Computed values

Fe$_{8}$TaHf$_{3}$ [P3m1, trigonal] | r2SCAN meta-GGA | modulus of elasticity in shear: 96 GPa | elastic modulus (E): 240 GPa
GeO [P212121] | r2SCAN meta-GGA | modulus of elasticity in shear: 19 GPa | elastic modulus (E): 47 GPa
AgVS$_{2}$O$_{8}$ [R$\bar{3}$, rhombohedral] | r2SCAN+U | modulus of elasticity in shear: 28.3 GPa | elastic modulus (E): 69.9 GPa | ν: 0.24 | mass per unit volume: 4.12 g/cm^3 | inverse volume compressibility: 38.3 GPa | universal elastic anisotropy (A$_{U}$): 1.1
PdPt6Zn [P4/mmm] | r2SCAN meta-GGA | modulus of elasticity in shear: 70.8 GPa | elastic modulus (E): 194 GPa | ν: 0.37 | mass per unit volume: 18.6 g/cm^3 | inverse volume compressibility: 243 GPa | universal elastic anisotropy (A$_{U}$): 0.49
Y2O2(CO3) [Ama2] | r2SCAN meta-GGA | modulus of elasticity in shear: 56.2 GPa | elastic modulus (E): 149 GPa | ν: 0.32 | mass per unit volume: 4.62 g/cm^3 | inverse volume compressibility: 137 GPa | universal elastic anisotropy (A$_{U}$): 0.67
BaC$_{8}$ [Fddd, orthorhombic] | r2SCAN meta-GGA | modulus of elasticity in shear: 90.5 GPa | elastic modulus (E): 224 GPa | ν: 0.24 | mass per unit volume: 3.50 g/cm^3 | inverse volume compressibility: 99.4 GPa | universal elastic anisotropy (A$_{U}$): 24
InRhDy [P$\bar{6}$2m, hexagonal] | r2SCAN meta-GGA | modulus of elasticity in shear: 32.0 GPa | elastic modulus (E): 87.4 GPa | ν: 0.37 | mass per unit volume: 10.1 g/cm^3 | inverse volume compressibility: 108 GPa | universal elastic anisotropy (A$_{U}$): 0.46
FeLa$_{4}$OS$_{6}$ [Cm, monoclinic] | r2SCAN meta-GGA | modulus of elasticity in shear: 23.5 GPa | elastic modulus (E): 63.5 GPa | ν: 0.35 | mass per unit volume: 4.98 g/cm^3 | inverse volume compressibility: 69.3 GPa | universal elastic anisotropy (A$_{U}$): 0.50
RuCoCrGe [F$\bar{4}$3m, cubic] | r2SCAN meta-GGA | modulus of elasticity in shear: 70.9 GPa | elastic modulus (E): 193 GPa | ν: 0.36 | mass per unit volume: 9.43 g/cm^3 | inverse volume compressibility: 225 GPa | universal elastic anisotropy (A$_{U}$): 3.5
La4GdO7 [Cm] | r2SCAN meta-GGA | modulus of elasticity in shear: 35 GPa | elastic modulus (E): 95 GPa
CaRb$_{2}$H$_{4}$ [I4/mmm, tetragonal] | r2SCAN meta-GGA | modulus of elasticity in shear: 13.3 GPa | elastic modulus (E): 32.4 GPa | ν: 0.21 | mass per unit volume: 2.41 g/cm^3 | inverse volume compressibility: 18.9 GPa | universal elastic anisotropy (A$_{U}$): 0.18
TaZr$_{5}$N$_{6}$ [C2/m, monoclinic] | r2SCAN meta-GGA | modulus of elasticity in shear: 155 GPa | elastic modulus (E): 392 GPa
BaPr2CuO5 [P4/mbm] | r2SCAN+rVV10 | modulus of elasticity in shear: 66 GPa | elastic modulus (E): 169 GPa
CuMnAs [Pnma, orthorhombic] | r2SCAN meta-GGA | modulus of elasticity in shear: 36.5 GPa | elastic modulus (E): 96.9 GPa | ν: 0.33 | mass per unit volume: 7.06 g/cm^3 | inverse volume compressibility: 93.3 GPa | universal elastic anisotropy (A$_{U}$): 0.50
Pt$_{7}$Pd$_{2}$La$_{3}$ [R$\bar{3}$m, rhombohedral] | r2SCAN meta-GGA | modulus of elasticity in shear: 52.9 GPa | elastic modulus (E): 143 GPa | ν: 0.35 | mass per unit volume: 14.3 g/cm^3 | inverse volume compressibility: 160 GPa | universal elastic anisotropy (A$_{U}$): 0.41
Pr$_{3}$SbTe$_{2}$ [C2/m, monoclinic] | r2SCAN+rVV10 | modulus of elasticity in shear: 30 GPa | elastic modulus (E): 78 GPa
Ga$_{3}$Ni$_{20}$B$_{6}$ [Fm$\bar{3}$m, cubic] | r2SCAN meta-GGA | modulus of elasticity in shear: 89.1 GPa | elastic modulus (E): 238 GPa | ν: 0.33 | mass per unit volume: 8.55 g/cm^3 | inverse volume compressibility: 238 GPa | universal elastic anisotropy (A$_{U}$): 0.01
CoMnSi$_{2}$ [P2$_{1}$, monoclinic] | r2SCAN meta-GGA | modulus of elasticity in shear: 114 GPa | elastic modulus (E): 288 GPa
Hf$_{3}$YN [Pm$\bar{3}$m, cubic] | r2SCAN meta-GGA | modulus of elasticity in shear: 55 GPa | elastic modulus (E): 143 GPa
ordered AgGaTe$_{0.5}$S$_{1.5}$ [C2, monoclinic] | r2SCAN meta-GGA | modulus of elasticity in shear: 18 GPa | elastic modulus (E): 50 GPa
Zn$_{10}$Cu$_{2}$Hf [Fmmm, orthorhombic] | r2SCAN meta-GGA | modulus of elasticity in shear: 63.8 GPa | elastic modulus (E): 162 GPa | ν: 0.27 | mass per unit volume: 8.73 g/cm^3 | inverse volume compressibility: 116 GPa | universal elastic anisotropy (A$_{U}$): 0.24
Ga$_{6}$CuRh$_{5}$ [Immm, orthorhombic] | r2SCAN meta-GGA | modulus of elasticity in shear: 41.2 GPa | elastic modulus (E): 115 GPa | ν: 0.40 | mass per unit volume: 10.2 g/cm^3 | inverse volume compressibility: 191 GPa | universal elastic anisotropy (A$_{U}$): 6.4
ScCaGe$_{2}$ [Amm2, orthorhombic] | r2SCAN meta-GGA | modulus of elasticity in shear: 48.3 GPa | elastic modulus (E): 117 GPa | ν: 0.22 | mass per unit volume: 4.43 g/cm^3 | inverse volume compressibility: 68.7 GPa | universal elastic anisotropy (A$_{U}$): 0.32
Zr4Co2In5 [P2/m] | r2SCAN meta-GGA | modulus of elasticity in shear: 61 GPa | elastic modulus (E): 151 GPa